DFT results

At the r²SCAN level, CePdGa (Pnma) shows a site moments (Ce) of 0.94 μB.
At the r2SCANh level, monoclinic Sr$_2$Bi$_2$ZnTi$_3$O$_{12}$ (Cm, #8) shows a density of 6.19 g/cm³ and an energy above competing phases of 36 meV/atom.
According to r2SCAN+rVV10, orthorhombic V$_2$NiSi$_2$ (Immm, #71) has a formation energy of -0.54 eV/atom.
At the r2SCAN and r2SCAN+rVV10 level, hexagonal CdTe (P6$_4$22, #181) shows a highest polar longitudinal frequency of 168 cm-1. As measured, CdTe (F-43m) has a zone-centre LO phonon of 171 cm⁻¹ (bulk, unstrained, Raman).
According to r²SCAN, Fe1 In1 Se3 Zr1 (Cmcm) has a nearest neighbours (Fe–Se) of 2.42 Å, a nearest neighbours (Zr–Se) of 2.74 Å and a nearest neighbours (In–Se) of 3.25 Å.
According to r2SCAN with HSE06 band edges, AlGaN$_2$(0001) covered by LaSe (remark: this method failed its lab check) has an electron barrier of 0.32 eV and a hole barrier of 3.87 eV.
At the r2SCAN+U level, monoclinic Fe$_3$Ge$_2$O$_8$ (P2$_1$/c, #14) (at 600 K) shows a cubic forces at classical thermal displacements percent of harmonic of 22, a four phonon percent of heat carrying phonons scattering of 6 and a tunnelling percent of conductivity of 23.
At the HSE06 level, ZnTe shows a calculated least direct gap of 2.32 eV. In the lab, ZnTe (F-43m) shows a band gap of 2.3 eV (zincblende).
At the r2SCAN+U level, orthorhombic CoTeO$_3$ (Pnma, #62) shows a highest phonon frequency of 723 cm-1, a highest longitudinal phonon frequency at gamma of 723 cm-1, a mean phonon frequency of 318 cm-1, a Debye temperature of the mean phonon frequency of 609 K, a widest phonon gap of 88 cm-1 and a zero point energy of 59.1 meV/atom.
At the r²SCAN level, monoclinic NdCrOS$_2$ (C2/m, #12) (at 300 K) shows a median free path (heat carriers) of 47 nm, a median speed (heat carriers) of 2.8 km/s and a median lifetime (heat carriers) of 16 ps.
According to r2SCAN+rVV10, P63/mmc RhTe(10-10) on F-43m GaAs(110) (remark: this method failed a lab check: work of separation) has a work of separation of 1.12 J/m².
According to r2SCAN shifted to the HSE06 gap, tetragonal Rb$_2$PdF$_5$ (P4/mmm, #123) has a refractive index at long wavelengths of 1.79, an electronic permittivity of 3.21, a refractive index at 589 nm of 2.02, a birefringence at long wavelengths of 0.671, a birefringence at 589 nm of 1.154 and an onset of direct absorption at 1 per μm of 2.99 eV.